First-principles data

Cr3 P6 Sb2 W1 (Cm, No. 8)
functional: GGA-PBEsol
volume of the unit cell (Z = 2): 352.2 Å³

SrPt2ZnIn (I-4m2)
functional: r2SCAN+SOC
volume of the unit cell: 213.4 Å³
number of atoms in the cell: 10

In2 Lu6 O5 S7 (P1, No. 1)
functional: GGA-PBEsol
volume of the unit cell (Z = 1): 379.0 Å³
volume per atom: 18.95 Å³

Fe1 Mg1 Se1 (P-3m1, No. 164)
functional: rev-vdW-DF2
volume of the unit cell (6 atoms): 119.7 Å³
volume per atom: 19.95 Å³

Mo3 S7 Te1 Zr1 (Pm, No. 6)
functional: optPBE-vdW
volume of the unit cell (Z = 1): 248.6 Å³

Ag6 In6 Sr1 (Immm, No. 71)
functional: r²SCAN
volume of the unit cell (26 atoms): 558.5 Å³

Al4 Sc1 Zr1 (F-43m, No. 216)
functional: r²SCAN
volume of the unit cell: 425.8 Å³
number of formula units Z: 4

Zr2AgC (P63/mmc)
functional: GGA-PBEsol
volume of the unit cell: 134.6 Å³
number of atoms in the cell: 8

silicon monoselenide (Cmc21, No. 36)
functional: r2SCAN+rVV10
volume of the unit cell: 195.3 Å³
number of atoms in the cell: 8
volume per atom: 24.41 Å³

Ba2BiFeS5 (Pnma)
functional: PBE+U
volume of the unit cell: 994.7 Å³
number of atoms in the cell: 36
volume per atom: 27.63 Å³

Co1 Mn2 Ni4 Pt1 (Pmm2, No. 25)
functional: GGA-PBEsol
volume of the unit cell: 90.67 Å³
number of atoms in the cell: 8

Ga4 O7 Sn1 (Pmn21, No. 31)
functional: r²SCAN
volume of the unit cell (Z = 2): 349.7 Å³

As1 Br1 W1 (P-6m2, No. 187)
functional: rev-vdW-DF2
volume of the unit cell (6 atoms): 119.0 Å³

C4 N1 V1 W4 (P3m1, No. 156)
functional: r²SCAN
volume of the unit cell: 201.8 Å³
number of atoms in the cell: 20

CaSc2O4 (Fd-3m)
functional: r²SCAN
volume of the unit cell (56 atoms): 745.4 Å³

Hf3 Zr1 (Pm-3m, No. 221)
functional: GGA-PBEsol
volume of the unit cell: 87.00 Å³
number of atoms in the cell: 4
volume per atom: 21.75 Å³